Calculated properties

Compound	Symmetry	Method	Result
Cs2IO4(O2)	Cmmm	r2SCAN	unit cell volume (Z = 2) 333.0 Å³
V3Co	P6_3/mmc, #194	PET-OMat-S (machine-learned potential)	unit cell volume (8 atoms) 102.0 Å³
ZrRh2Ga	Immm	r2SCAN	unit cell volume 124.1 Å³; number of atoms in the cell 8
HfTaSi3C5	Cm, #8	r2SCAN	unit cell volume (Z = 2) 242.0 Å³; volume per atom 12.10 Å³
MgBeSnPbP4	Aem2, #39	SG4	unit cell volume 715.7 Å³; number of atoms in the cell 32
NbNiIrPt	Pmmm, #47	r2SCAN	unit cell volume 57.14 Å³; number of atoms in the cell 4; volume per atom 14.28 Å³
Hf3TiC4	Pmmm, #47	r2SCAN	unit cell volume 95.40 Å³; number of formula units Z 1; volume per atom 11.92 Å³
OsTe2Cl12	P-1, #2	r²SCAN+rVV10	unit cell volume 399.6 Å³; number of atoms in the cell 15
CdHgZn3S5	R3m	PET-OMat-S (machine-learned potential)	unit cell volume (hexagonal axes) 678.1 Å³; number of formula units Z 3
BiHC2O6	C2, #5	HSE06	unit cell volume (20 atoms) 239.6 Å³
cesium selenide	Fm-3m, #225	r2SCAN	unit cell volume 603.3 Å³; number of atoms in the cell 12
InGaAl2Se6	R3, #146	PET-MAD-S 1.6 (machine-learned potential)	unit cell volume (hexagonal axes, 30 atoms) 659.7 Å³
BaHgSnS4	Ama2	HSE06	unit cell volume (28 atoms) 804.4 Å³
Y3AsS2	P-3m1, #164	HSE06	unit cell volume (Z = 1) 132.4 Å³
TiRh2Be	Fm-3m, #225	r2SCAN	unit cell volume (16 atoms) 203.4 Å³
Ca3Pt3Ge	C2/m	r2SCAN	unit cell volume (Z = 4) 616.6 Å³